Within r2SCAN+rVV10, La3PTe2 in C2/m, No. 12 is found to have a bare Drude plasma energy of 3.25 eV, a minimum Drude plasma frequency over polarization directions of 2.77 eV, an energy of the lowest plasmon mode of 1.56 eV, a transparency window width above the plasmon energy of 0.00 eV, a percentage of solar radiation absorbed by an opaque slab of 61 % and a visible light transmission (VLT) through a 10 nm film of 72 %. The (0001) face of ordered W0.875Mo0.125Se2 in P-6m2, No. 187 was studied in r2SCAN+rVV10, where its surface energy equals 0.19 J m⁻². Holes in ordered InAs0.25P0.75 in Amm2, No. 38 was studied in HSE06+SOC, where its thermoelectric power (TEP) at 900 K with doping of 1e+18 per cubic centimetre equals 648 uV/K, its thermoelectric power (TEP) at 900 K with doping of 1e+19 per cubic centimetre equals 454 uV/K, its thermoelectric power (TEP) at 900 K with doping of 1e+20 per cubic centimetre equals 265 uV/K and its thermoelectric power (TEP) at 900 K with doping of 1e+21 per cubic centimetre equals 109 uV/K. Ge2H2Cl4 in P21/c, No. 14 was studied in rVV10, where its volume per atom equals 22.7 A^3/atom. Within r2SCAN+U, VNaRb2OF5 in I4mm, No. 107 is found to have a m*_DOS (electrons) of 11 m0, an effective density of states at the conduction band edge at 300 K of 9e+20 per cm³, an energy difference from the first conduction band to the next with the same spin of 0.00 eV, a separation between E_c↑ and E_c↓ of 0.79 eV, a hole eff. mass of 19 m0 and a hole DOS mass m_dh of 13 m0. Within r2SCAN, the (S_As + S_As) complex in CuAu-I ordered In0.5Ga0.5As in P-4m2, No. 115 (ordered mixed crystal) is found to have a lowest energy found relative to the nearest-neighbour configuration for defects 5.87 Å apart in charge state +2 of -0.07 eV and a lowest energy found relative to the nearest-neighbour configuration for defects 5.92 Å apart in charge state +2 of -0.07 eV. Within optPBE-vdW, Ag3SiF7 in Cm is found to have a calculated largest energy gap near the Fermi level of 1.241 eV and a calculated HOMO-LUMO energy gap ΔE_HL of 1.183 eV. Within r2SCAN+rVV10 with HSE06 band edges, the V_Bi defect in alpha-Bi2O5Se (4c site at fractional coordinates (0.38, 0.25, 0.47), growth optimized for forming this defect) (remark: further charges may be stable) is found to have a defect formation energy with E_F halfway between the VBM and CBM of 1.44 eV. Ru3Zr7 in P63mc, No. 186 was studied in r2SCAN, where its reflectance at 450 nm equals 59 %, its reflectance at 550 nm equals 61 %, its reflectance at 633 nm equals 60 % and its reflectance at 650 nm equals 60 %. Within r2SCAN, Ir4La2Ge3Sb in P-4m2, No. 115 is found to have a reflectance at 450 nm of 42 %, a reflectance at 550 nm of 48 %, a reflectance at 633 nm of 48 % and a reflectance at 650 nm of 48 %. Within r2SCAN and r2SCAN+rVV10, chalcopyrite AlCuTe2 is found to have a max. EO coefficient r_ij of 2.49 pm/V, a maximum electro-optic figure of merit n³r of 62.8 pm/V and a largest n³r divided by the dielectric constant along the field of 6.25 pm/V. Within r2SCAN, AgAsSeO6 in P312, No. 149 is found to have a modulus of elasticity in shear of 36.8 GPa, a tensile modulus of 98.4 GPa, a Poisson's ratio of 0.34, a mass density of 5.50 g/cm³, a bulk modulus of 79.6 GPa and a Ranganathan–Ostoja-Starzewski anisotropy index of 5.3. Within HSE06+SOC, ordered Cd0.5Zn0.5Te in I-42d, No. 122 is found to have a 900 K thermoelectric power (TEP) without doping of -558 uV/K. Within r2SCAN, In2Cu2Pd2TiZr in P-4m2, No. 115 is found to have an intraband plasma frequency of 3.48 eV, a root mean square (RMS) electron velocity on the Fermi surface of 4.25 ×10⁵ m/s, an interconnect figure of merit ρλ of 18.3 ×10⁻¹⁶ Ω m², a lowest plasma frequency ω_p of 3.40 eV, a maximum plasma frequency of 3.52 eV and a best-axis ρλ of 17.8 ×10⁻¹⁶ Ω m². RuNiVGe in I-4m2, No. 119 was studied in r2SCAN, where its germanium electric field gradient (V_zz) equals 4.04 ×10²¹ V/m², its EFG asymmetry parameter η at the Ge site equals 0.00, its abs(C_Q) for Ge equals 19.2 MHz and its Ge NQR frequency ν_NQR (highest line) equals 3.19 MHz. SrCoOsO6 in P312 was studied in r2SCAN+U shifted to the HSE06 gap, where its calculated excess of the optical onset over the energy gap equals 0.09 eV, its absorption threshold for vertical transitions at α = 10 μm⁻¹ equals 2.22 eV, its direct optical absorption coefficient α at λ = 589 nm equals 2.8 per μm and its ideal solar cell efficiency η (thickness L = 0.5 μm, direct absorption) equals 23.0 %.